First-principles data

We ran DFT-PBEsol on BaCaMg₄P₄ (Cmme) and found that its unit cell volume is 886.8 Å³ and its number of atoms in the cell is 40.

We ran DFT-r2SCAN on Cs4PoO5 (I4) and found that its conventional cell volume (20 atoms) is 494.0 Å³.

When diindium monoxide (In₂O) (Pn3̄m) is calculated with PET-OMAD-S (machine-learned potential), the unit-cell volume is 128.6 Å³ and the number of formula units Z is 2.

We ran MACE-MPA-0 (machine-learned potential) on Zr₃N₂ (R3̄c) and found that its unit cell volume (hexagonal axes) is 437.3 Å³ and its number of formula units Z is 6.

We ran vdW-DF3-opt2 on In₅AlAs₃P₃ (P3m1) and found that its unit cell volume is 317.1 Å³ and its number of atoms in the cell is 12.

When W5Al (Cmmm) is calculated with DFT-r2SCAN, the unit-cell volume is 188.4 Å³ and the number of atoms in the cell is 12.

When HfSnSe₃S (P1) is calculated with DFT-PBEsol, the unit-cell volume (Z = 2) is 265.9 Å³.

We ran DFT-r2SCAN on Cs₂RbBiF₆ (Fm3̄m) and found that its unit cell volume (40 atoms) is 946.0 Å³.

We ran DFT-r2SCAN on Cd2Mg2STeSe2 (Amm2) and found that its unit-cell volume (16 atoms) is 451.7 Å³.

We ran DFT-r2SCAN on NbBeSi (P6₃/mmc) and found that its unit cell volume is 77.34 Å³ and its number of formula units Z is 2.

When ZrTl (P4/mmm) is calculated with DFT-r2SCAN, the volume of the unit cell is 45.04 Å³ and the number of formula units Z is 1.

When elemental rhodium (Rh) (P6₃/mmc) is calculated with DFT (LDA), the volume of the conventional unit cell (4 atoms) is 53.23 Å³.

When ScZrTi₂P₂ (I4mm) is calculated with optB88-vdW, the conventional cell volume is 198.5 Å³ and the number of atoms in the cell is 12.

We ran DFT-r2SCAN on HgAsO₃ (R3) and found that its unit cell volume (hexagonal axes) is 492.9 Å³ and its number of formula units Z is 6.

When Sc₆MgCu₅ (Cmmm) is calculated with DFT-r2SCAN, the cell volume V (Z = 2) is 427.7 Å³.

We ran r2SCAN+rVV10 on BaSr₃(O₂)₄ (Cmmm) and found that its cell volume (24 atoms) is 345.1 Å³.

When NaLi₃I₄ (Pm3̄m) is calculated with DFT-PBEsol, the volume of the unit cell is 221.7 Å³ and the number of atoms in the cell is 8.

We ran revTPSS on TiHfCN (R3m) and found that its unit-cell volume (hexagonal axes) is 130.9 Å³ and its number of atoms in the cell is 12.

When antifluorite dilithium telluride is calculated with PET-OMat-S (machine-learned potential), the unit cell volume (12 atoms) is 276.1 Å³.

We ran DFT-r2SCAN on Sr₂HfSnO₆ (C2/m) and found that its cell volume V is 269.4 Å³ and its number of atoms in the cell is 20.

When Al₂SbAs (I4̄2d) is calculated with DFT-HSE06, the unit cell volume is 415.0 Å³ and the number of formula units Z is 4.

We ran HSE06+D3 on BaM (BaFe₁₂O₁₉) (P6₃/mmc) (remark: D3 may have made this false) and found that its volume of the conventional unit cell (Z = 2) is 684.8 Å³.

When ScMn₂Al₄ (I4/mmm) is calculated with DFT-r2SCAN (remark: doubtful), the unit cell volume is 218.2 Å³ and the number of formula units Z is 2.

When zinc-blende AlP (F-43m) is calculated with GFN1-xTB (tight binding), the cell volume V is 172.0 Å³ and the number of atoms in the cell is 8.

When TiSi₃C₄ (P3m1) is calculated with GFN1-xTB (tight binding), the volume of the unit cell is 90.46 Å³ and the number of atoms in the cell is 8.

We ran optB88-vdW on HfZrMoRh (F4̄3m) and found that its cell volume is 285.2 Å³ and its number of atoms in the cell is 16.

When potassium vanadium trioxide (KVO₃) (Pbcm) is calculated with DFT-r2SCAN, the cell volume V is 313.4 Å³ and the number of atoms in the cell is 20.

When Fe₂Co₂NiPt₃ (Fmmm) is calculated with DFT-r2SCAN, the unit-cell volume is 418.1 Å³ and the number of atoms in the cell is 32.

We ran HISS on CrGa2 (P6/mmm) and found that its cell volume V (3 atoms) is 49.93 Å³.

We ran DFT-r2SCAN on Co₄Pt₅Cu (P4/mmm) and found that its cell volume is 133.7 Å³ and its number of atoms in the cell is 10.

We ran DFT-PBEsol on La₂Rh₂Li (P4/mbm) and found that its unit-cell volume (10 atoms) is 221.2 Å³.

When La₃SiN (Pnma) is calculated with r2SCAN+rVV10, the conventional cell volume is 498.2 Å³ and the number of atoms in the cell is 20.